First-principles data

Formula & Symmetry & Method & Result \\
\hline
La₂B₄O₈BrCl & P1 & MACE-MPA-0 (machine-learned potential) & unit cell volume (16 atoms) 228.6 Å³ \\
TiO₂ & P6₂22 & SevenNet-l3i5+D3(BJ) (machine-learned potential) & unit cell volume 178.9 Å³; number of atoms in the cell 9; volume per atom 19.88 Å³ \\
Ca₂LaNbO₆ & I4/m & r2SCAN meta-GGA & unit cell volume 289.7 Å³; number of formula units Z 2 \\
Ti₄Mo₃ & R-3m & GGA-PBEsol & unit cell volume (hexagonal axes, 21 atoms) 327.3 Å³ \\